Ag in R-3m; optB88-vdW; unit cell volume (hexagonal axes, 9 atoms): 162.3 Å³; volume per atom: 18.04 Å³
Sc3BIn in R-3m; PW91; unit cell volume (hexagonal axes, 15 atoms): 308.0 Å³
B2 GaCo; DFT (LDA); unit cell volume (Z = 1): 22.24 Å³
BaPdZn2 in R-3m; r²SCAN+SOC; unit cell volume (hexagonal axes, 12 atoms): 289.2 Å³
HgCaCl2 in R-3m; PET-MAD-S 1.6 (machine-learned potential); unit cell volume (hexagonal axes): 411.2 Å³; number of atoms in the cell: 12
MoCrCs2S4 in C2; DFT-r2SCAN; unit cell volume: 499.8 Å³; number of formula units Z: 2; volume per atom: 31.24 Å³
InRuLa3 in P2_1/m; DFT-r2SCAN; unit cell volume: 303.3 Å³; number of formula units Z: 2; volume per atom: 30.33 Å³
β-AgI in P63mc; DFT-PBEsol; unit cell volume (4 atoms): 134.3 Å³
3R-AlCuO2; DFT (LDA); unit cell volume (hexagonal axes, Z = 3): 115.3 Å³
NbTiO4 in I-4m2; DFT-PBEsol; unit cell volume (Z = 2): 145.3 Å³
Nb2BaO6 in Pmma; DFT-r2SCAN; unit cell volume: 254.0 Å³; number of formula units Z: 2
chalcopyrite MnGeAs2; DFT-r2SCAN; unit cell volume: 375.2 Å³; number of formula units Z: 4
InHo2Te in Fm-3m; r²SCAN+rVV10; unit cell volume: 421.0 Å³; number of formula units Z: 4; volume per atom: 26.31 Å³
MgYScPd2 in I-4m2; SevenNet-0 (machine-learned potential); unit cell volume (Z = 2): 214.9 Å³
WSrBa2O6 in C2/m; DFT-r2SCAN; unit cell volume (20 atoms): 316.8 Å³; volume per atom: 15.84 Å³
IrMn2O4 in P2/m; DFT-r2SCAN; unit cell volume: 77.93 Å³; number of atoms in the cell: 7
SnBi2HfO6 in R3; DFT-r2SCAN; unit cell volume (hexagonal axes): 450.8 Å³; number of formula units Z: 3
BiAgCu in I4/mmm; r²SCAN+rVV10; unit cell volume (12 atoms): 237.2 Å³
TiZrPb2O6 in P4/mmm; DFT-PBEsol; unit cell volume (10 atoms): 131.7 Å³; volume per atom: 13.17 Å³
CdHg4TeSe4 in I-4; DFT-HSE06; unit cell volume: 609.4 Å³; number of formula units Z: 2
double perovskite TbKCs2Cl6; r²SCAN0; unit cell volume (Z = 4): 1405 Å³
Pt2CoMn in P4/mmm; DFT-r2SCAN; unit cell volume: 56.32 Å³; number of formula units Z: 1; volume per atom: 14.08 Å³
PdBaF4 in Cmc2_1; r²SCAN+rVV10; unit cell volume (Z = 4): 382.8 Å³
TiCrLiO4 in Imma; r²SCAN+U; unit cell volume: 288.1 Å³; number of formula units Z: 4; volume per atom: 10.29 Å³
Ga5AlPN5 in P3m1; r²SCAN+SOC; unit cell volume (12 atoms): 149.5 Å³
CsLiWO4 in P63; DFT-PBE; unit cell volume: 287.3 Å³; number of formula units Z: 2
W4CrNbCN5 in Pm; DFT-PBEsol; unit cell volume: 119.6 Å³; number of formula units Z: 1
HfMn2Ge4O12 in P4/nbm; r²SCAN+U; unit cell volume (38 atoms): 454.1 Å³; volume per atom: 11.95 Å³
Ni3Fe2TiO8 in C2/m; DFT-PBEsol (remark: doubtful); unit cell volume: 266.4 Å³; number of formula units Z: 2
CaK2AtO6 in Fm-3m; DFT-r2SCAN; unit cell volume (Z = 4): 622.4 Å³; volume per atom: 15.56 Å³
TiHfSSe3 in P3m1; PBE+D3(BJ); unit cell volume: 130.2 Å³; number of atoms in the cell: 6
PtS2 in C2/m; BEEF-vdW (remark: doubtful: it relaxed to a cell whose proportions differ from the given one's by over 8%); unit cell volume: 261.3 Å³; number of formula units Z: 4; volume per atom: 21.78 Å³